First-principles data

monoclinic palladium(II) selenite (space group C2/m), substitutional Fe on the Pd site (FePd)
functional: r2SCAN+rVV10 with HSE06 band edges
unpaired electrons (charge 0): 4

orthorhombic La3Sn2Ge2 (space group Immm)
functional: r2SCAN meta-GGA
field gradient Vzz (Sn): -18.8 ×10²¹ V/m²
field gradient's asymmetry (Sn): 0.32
field gradient Vzz (Ge): -11.2 ×10²¹ V/m²
field gradient's asymmetry (Ge): 0.05
quadrupole coupling size (Ge): 53.0 MHz
highest NQR line (Ge): 8.83 MHz

monoclinic Ca3Au4Al7 (space group C2/m)
functional: r2SCAN meta-GGA
plasma frequency: 4.01 eV
rms Fermi velocity: 5.84 ×10⁵ m/s
resistivity times mean free path: 19.4 ×10⁻¹⁶ Ω m²
lowest plasma frequency: 2.95 eV
highest plasma frequency: 5.21 eV
resistivity times mean free path along best axis: 12.3 ×10⁻¹⁶ Ω m²

Ni3C (10-14)/Pd3S (001)
functional: r2SCAN+rVV10
work of separation: 3.53 J/m²
shortest distance across: 2.02 Å
contact potential: 0.0228 eV

tetragonal strontium trisulfide (space group P-42_1m), substitutional Cl on the S site (ClS), site 4e at 0.18 0.68 0.47
functional: HSE06 hybrid DFT
transition level above valence band (+1/0): 0.68 eV
transition level below conduction band (+1/0): 1.91 eV
transition level above valence band (0/-1): 1.19 eV
transition level below conduction band (0/-1): 1.40 eV

tetragonal Pd3PtS4 (space group P4_2/m), (100) slab, outermost layer half a layer of Pd, subsurface Pd and 2 S
functional: r2SCAN meta-GGA
work function: 5.11 eV

tetragonal Ti2Cu3 (space group P4/nmm)
functional: DFT (PBEsol)
density: 7.15 g/cm³
energy above competing phases: 1 meV/atom
states at Fermi level: 0.39 per eV per atom

monoclinic VP4O12 (space group C2/m)
functional: r2SCAN+U
field gradient Vzz (V): 2.73 ×10²¹ V/m²
field gradient's asymmetry (V): 0.12
quadrupole coupling size (V): 3.44 MHz
highest NQR line (V): 0.736 MHz

orthorhombic InCrSe3 (space group Pnma), at 600 K
functional: r2SCAN+rVV10
lattice thermal conductivity within one 100 nm grain (a): 0.87 W/(m K)
lattice thermal conductivity within one 100 nm grain (b): 3.9 W/(m K)
lattice thermal conductivity within one 100 nm grain (c): 0.91 W/(m K)

trigonal Sr2CaS3 (space group P-3m1)
functional: r2SCAN+rVV10
gap slope with pressure: -37.8 meV/GPa
calculated gap slope with log volume: 2.16 eV
calculated least direct gap slope with log volume: 1.87 eV
hydrostatic bulk modulus: 57.0 GPa

monoclinic K2YUSe4 (space group P2/m)
functional: r2SCAN+rVV10
energy above hull: 5 meV/atom
cohesive energy: 4.71 eV/atom
density: 5.07 g/cm³
formation energy with spin-orbit coupling: -1.824 eV/atom

NiAs-type magnesium telluride, +1.5% shear strain between [1-100] and [11-20]
functional: MACE-MPA-0 (machine-learned potential)
energy relative to the unstrained cell: 0.404 meV/atom
shear stress: 0.326 GPa